SevenNet-l3i5 (machine-learned potential) run on Ir2CoNi [C2/m] (remark: without LO-TO splitting) finished: highest zone-center phonon = 279 cm⁻¹
r2SCAN+U run on Ba2MoF8 [C2/m] finished: density = 4.31 g/cm³
r2SCAN run on Ca2ZnSnO5 [Cmc21], at 600 K finished: median speed (heat carriers along the best direction) = 2.5 km/s, median lifetime (heat carriers along the best direction) = 1.2 ps
r2SCAN+rVV10 run on Rb2NiAs2 [Cmcm] finished: electrons per atom (filled shells, Rb 4p) = 6.0, band centre from the valence band top (filled shells, Rb 4p) = -12.64 eV, electrons per atom (filled shells, Ni 3d) = 8.9, band centre from the valence band top (filled shells, Ni 3d) = -1.39 eV, electrons per atom (filled shells, As 4s) = 1.7, band centre from the valence band top (filled shells, As 4s) = -10.89 eV
r2SCAN run on ErOsB4 [Pbam] finished: elastic constant (C11) = 527 GPa, elastic constant (C12) = 119 GPa, elastic constant (C13) = 121 GPa, elastic constant (C22) = 526 GPa, elastic constant (C23) = 122 GPa, elastic constant (C33) = 482 GPa
HSE06 run on Bi2(SeO3)3 [P2_1/c], p-type conduction (remark: The holes are so heavy that they may hop rather than move in bands, which the calculation assumes) finished: highest power factor over relaxation time (300 K) = 4.1 ×10¹⁰ W/(m K² s), highest power factor over relaxation time (600 K) = 4.5 ×10¹⁰ W/(m K² s)
CHGNet 0.3.0 (machine-learned potential) run on Zr5Te4 [I4/m], +1% uniaxial strain along [100] finished: energy relative to the unstrained cell = 0.227 meV/atom, uniaxial stress, positive in tension = 0.272 GPa
r2SCAN run on MnFeGe [Pnma] finished: field gradient Vzz (Ge) = 5.83 ×10²¹ V/m², field gradient's asymmetry (Ge) = 0.59, quadrupole coupling size (Ge) = 27.6 MHz, highest NQR line (Ge) = 4.47 MHz
LDA run on Pt2CuAl [Cmmm] finished: formation energy = -0.7 eV per atom
r2SCAN run on Zr32C31 [Pm-3m] finished: states at the Fermi level = 0.14 per eV per atom
r2SCAN+rVV10 with HSE06 band edges run on InAl2As3 [Cc] finished: p type limit above valence band = -0.35 eV, n type limit below conduction band = -0.14 eV
PBEsol run on Ti2VMoN2 [Imm2], -3% strain along [001], no Poisson relaxation finished: lowest optical phonon at the zone centre (negative if imaginary) = 175.9 cm⁻¹